{"formula": "Er7Au2", "sg": "C2/c", "xc": "r²SCAN", "volume of the conventional unit cell (36 atoms) [Å³]": 1005}
{"formula": "Zn2VIO7", "sg": "Pc", "xc": "r²SCAN", "volume of the conventional unit cell [Å³]": 285.1, "number of atoms in the cell": 22}
{"formula": "NaLiBe2F6", "sg": "C2/c", "xc": "r²SCAN", "volume of the conventional unit cell [Å³]": 391.2, "number of atoms in the cell": 40}
{"formula": "Al2C", "sg": "P-3m1", "xc": "HISS", "volume of the conventional unit cell [Å³]": 89.07, "number of formula units Z": 2, "volume per atom [Å³]": 14.84}
{"formula": "Co3ZnGa3", "sg": "Pnma", "xc": "r²SCAN", "volume of the conventional unit cell [Å³]": 359.5, "number of atoms in the cell": 28}
{"formula": "rock-salt GeS", "sg": "Fm-3m", "xc": "PET-OMat-S (machine-learned potential)", "volume of the conventional unit cell (8 atoms) [Å³]": 160.7}
{"formula": "Ni4B3", "sg": "Pnma", "xc": "r²SCAN", "volume of the conventional unit cell [Å³]": 230.2, "number of formula units Z": 4, "volume per atom [Å³]": 8.220}
{"formula": "Sb4S3Te3", "sg": "C2/m", "xc": "PBE+D3(BJ)", "volume of the conventional unit cell [Å³]": 564.5, "number of atoms in the cell": 20}
{"formula": "CuMg4O5", "sg": "Pnnm", "xc": "r²SCAN", "volume of the conventional unit cell [Å³]": 187.6, "number of atoms in the cell": 20, "volume per atom [Å³]": 9.380}
{"formula": "tetragonal ZrOS", "xc": "HSE06", "volume of the conventional unit cell (6 atoms) [Å³]": 81.36}
{"formula": "Ag6SbAsO8", "sg": "P23", "xc": "MACE-MPA-0 (machine-learned potential)", "volume of the conventional unit cell (Z = 1) [Å³]": 250.9}
{"formula": "LaYH2O4", "sg": "Pm", "xc": "PBEsol", "volume of the conventional unit cell (Z = 1) [Å³]": 95.04}